Simulation summary

tetragonal Cu1 Fe3 Pd4 (#123)
functional: DFT (r2SCAN)
total magnetic moment per atom: 1.38 Bohr magnetons per atom

hexagonal Be3 Cs1 F9 Mg1 (#188)
functional: DFT (r2SCAN)
total magnetic moment per atom: 0.00 Bohr magnetons per atom

Fe2GeO5 (Pnnm)
functional: hybrid DFT (HSE06)
total magnetic moment per atom: 0.00 Bohr magnetons per atom

CoP3O9 (P212121)
functional: r²SCAN+U
total magnetic moment per atom: 0.00 Bohr magnetons per atom

Zr2Ta8Mn9 (I4/mmm)
functional: DFT (r2SCAN)
total magnetic moment per atom: 0.00 Bohr magnetons per atom

triclinic Mn1 Na1 S3 V1 (#2)
functional: DFT (r2SCAN)
total magnetic moment per atom: 0.00 Bohr magnetons per atom

monoclinic manganese carbonate (MnCO3) (#13)
functional: r²SCAN+U
total magnetic moment per atom: 0.00 Bohr magnetons per atom

monoclinic Ir2 Ru1 Te6 (#12)
functional: DFT (r2SCAN)
total magnetic moment per atom: 0.00 Bohr magnetons per atom

trigonal Co1 Ir1 Ru1 (#156), P = 12 GPa
functional: DFT (LDA)
total magnetic moment per atom: 0.41 Bohr magnetons per atom

Sr2RhGa (R3m)
functional: r²SCAN+rVV10
total magnetic moment per atom: 0.00 Bohr magnetons per atom

rhombohedral In3 Na4 Ni1 O8 (#166)
functional: r²SCAN+U
total magnetic moment per atom: 0.06 Bohr magnetons per atom

rhombohedral Mo3 Ni1 Se8 (#148)
functional: DFT (r2SCAN)
remark: doubtful
total magnetic moment per atom: 0.33 Bohr magnetons per atom